r2SCAN+rVV10 and r2SCAN run on Mg2Cd2Te3Se (C2) finished: largest longitudinal piezoelectric stress constant = 0.17 C/m², largest longitudinal piezoelectric modulus d = 4.4 pC/N, highest piezoelectric d constant for shear deformation = 7.9 pC/N, hydrostatic d coefficient magnitude = 0.4 pC/N, maximum longitudinal piezoelectric voltage coefficient = 57.0 mV m/N, (k_t²)_max = 0.5 %
r2SCAN+rVV10 and r2SCAN run on defect chalcopyrite Al2ZnTe4 finished: largest longitudinal piezoelectric stress constant = 0.08 C/m², largest longitudinal piezoelectric modulus d = 1.2 pC/N, highest piezoelectric d constant for shear deformation = 2.5 pC/N, hydrostatic d coefficient magnitude = 0.0 pC/N, maximum longitudinal piezoelectric voltage coefficient = 14.4 mV m/N, (k_t²)_max = 0.1 %